Simulation summary

Calculations on Ba<sub>4</sub>PdZn<sub>3</sub> [Pmm2, #25] with r2SCAN yield a hyperbolic spectral bandwidth Δ(ħω) of 0.00 eV and an average interband ε₂ between 800 and 2500 nm of 32.